DFT results

Sr4PtO6 (space group No. 167), element: Sr; r2SCAN, harmonic; r2SCAN rms vibrational amplitude of Sr per Cartesian direction at 298 K: 0.08 angstrom